DFT results

r2SCAN+rVV10 gives CeYC2Br2 in Cm an energy above hull of 14 meV/atom, a cohesive energy of 5.79 eV/atom, a states at Fermi level of 0.39 per eV per atom, an unenhanced Sommerfeld coefficient of 5.52 mJ/(mol K²) and a density of 5.05 g/cm³.
r²SCAN predicts that CaPtCuGa2 in P4/nmm has an energy above hull of 18 meV/atom, a cohesive energy of 4.13 eV/atom, a states at Fermi level of 0.41 per eV per atom, an unenhanced Sommerfeld coefficient of 4.85 mJ/(mol K²), a density of 7.97 g/cm³ and a formation energy with spin-orbit coupling of -0.653 eV/atom.
r2SCAN+rVV10 predicts that the La-Sn-Bi compound La2SnBi4 in No. 139 has an energy above hull of 108 meV/atom, a cohesive energy of 3.81 eV/atom, a states at Fermi level of 0.59 per eV per atom, an unenhanced Sommerfeld coefficient of 9.73 mJ/(mol K²), a density of 8.90 g/cm³ and a formation energy with spin-orbit coupling of -0.658 eV/atom.
r²SCAN predicts that GdYbRh2B2N2 in P4mm has an energy above hull of 0.0 meV/atom, a cohesive energy of 6.08 eV/atom, a states at Fermi level of 0.67 per eV per atom, an unenhanced Sommerfeld coefficient of 12.56 mJ/(mol K²), a density of 9.52 g/cm³ and a formation energy with spin-orbit coupling of -1.226 eV/atom.
r²SCAN predicts that Chevrel-phase DyMo6Se8 has an energy above hull of 14 meV/atom, a states at Fermi level of 0.51 per eV per atom, an unenhanced Sommerfeld coefficient of 17.8 mJ/(mol K²) and a density of 7.38 g/cm³.
PBEsol+DMFT predicts that the scandium vanadium boride ScVB4 in No. 191 has an electronic heat capacity coefficient γ of 3.612 mJ/(mol K²).
PBEsol+DMFT predicts that the ruthenium gallium germanide Ru2Ga2Ge in No. 164 has an electronic heat capacity coefficient γ of 6.740 mJ/(mol K²).
r²SCAN gives the calcium palladium silicide CaPd3Si2 in No. 74 an energy above hull of 0.0 meV/atom, a cohesive energy of 4.77 eV/atom, a states at Fermi level of 0.35 per eV per atom, an unenhanced Sommerfeld coefficient of 4.98 mJ/(mol K²) and a density of 6.87 g/cm³.
r²SCAN predicts that antiperovskite Ca3TlN has an energy above hull of 27 meV/atom, a cohesive energy of 3.39 eV/atom, a states at Fermi level of 0.55 per eV per atom, an unenhanced Sommerfeld coefficient of 6.50 mJ/(mol K²), a density of 4.73 g/cm³ and a formation energy with spin-orbit coupling of -0.803 eV/atom.
r²SCAN predicts that the Mo-Pd-Au compound MoPd5Au4 in No. 123 has an energy above hull of 11 meV/atom, a cohesive energy of 4.07 eV/atom, a states at Fermi level of 0.53 per eV per atom, an unenhanced Sommerfeld coefficient of 12.4 mJ/(mol K²), a density of 14.78 g/cm³ and a formation energy with spin-orbit coupling of -0.097 eV/atom.
r²SCAN gives the Y-Sc-Ru compound Y2ScRu in No. 44 an energy above hull of 90 meV/atom, a cohesive energy of 4.89 eV/atom, a states at Fermi level of 0.86 per eV per atom, an unenhanced Sommerfeld coefficient of 8.12 mJ/(mol K²) and a density of 5.54 g/cm³.
r²SCAN predicts that the La-Y-Mg compound La2Y3Mg in No. 2 has an energy above hull of 58 meV/atom, a cohesive energy of 3.64 eV/atom, a states at Fermi level of 1.13 per eV per atom, an unenhanced Sommerfeld coefficient of 16.02 mJ/(mol K²) and a density of 4.77 g/cm³.
PBEsol+DMFT gives Ti2V6C4AsP3 in No. 8 an electronic heat capacity coefficient γ of 16.50 mJ/(mol K²).
r²SCAN predicts that the Pt-Cu-Ga compound Pt5Cu2Ga in No. 55 has an energy above hull of 16 meV/atom, a cohesive energy of 5.20 eV/atom, a states at Fermi level of 0.56 per eV per atom, an unenhanced Sommerfeld coefficient of 10.48 mJ/(mol K²), a density of 17.12 g/cm³ and a formation energy with spin-orbit coupling of -0.297 eV/atom.
r²SCAN predicts that the Ir-Au-Zn compound Ir2AuZn4 in No. 65 has an energy above hull of 0.0 meV/atom, a cohesive energy of 3.64 eV/atom, a states at Fermi level of 0.26 per eV per atom, an unenhanced Sommerfeld coefficient of 4.20 mJ/(mol K²), a density of 13.04 g/cm³ and a formation energy with spin-orbit coupling of -0.267 eV/atom.
r²SCAN gives V2Ni9Pt in P4/mmm an energy above hull of 49 meV/atom, a cohesive energy of 4.89 eV/atom, a states at Fermi level of 0.49 per eV per atom, an unenhanced Sommerfeld coefficient of 13.7 mJ/(mol K²), a density of 10.23 g/cm³ and a formation energy with spin-orbit coupling of -0.151 eV/atom.